Simulation summary

* wurtzite aluminium nitride (P6$_{3}$mc, No. 186), Be$_{\mathrm{Al}}$–Sc$_{\mathrm{Al}}$: HSE binding energy (positive if they attract) (Fermi level at the valence band's top) 0.14 eV, binding energy (positive if they attract) (Fermi level at mid-gap) 0.10 eV, binding energy (positive if they attract) (Fermi level at the conduction band's bottom) 0.10 eV, binding energy (positive if they attract) (between neutral defects) 0.09 eV
* HfO2 (Pca21), Mg on Hf's site next to Zr on Hf's site: PBE0 (remark: the host may rearrange around Mg_Hf–Zr_Hf(+1); the host may rearrange around Mg_Hf(+1)) binding energy (positive if they attract) (Mg_Hf(+1) + Zr_Hf(0) → Mg_Hf–Zr_Hf(+1)) 0.48 eV
* β-Ga2O3 (C2/m), Al on Ga's site next to a vacancy of Ga: PBE0 (remark: Al_Ga–v_Ga(+1) can rearrange into a lower defect; Al_Ga–v_Ga can rearrange into a lower defect; v_Ga(+1) can rearrange into a lower defect; the host may rearrange around v_Ga(+1); v_Ga can rearrange into a lower defect) binding energy (positive if they attract) (Al_Ga(0) + v_Ga(+1) → Al_Ga–v_Ga(+1)) -0.88 eV
* monoclinic ZrO2 (P21/c), Sc on Zr's site next to Sc on Zr's site: HSE binding energy (positive if they attract) (Fermi level at mid-gap) -0.15 eV, binding energy (positive if they attract) (Fermi level at the conduction band's bottom) -0.15 eV, binding energy (positive if they attract) (between neutral defects) 1.22 eV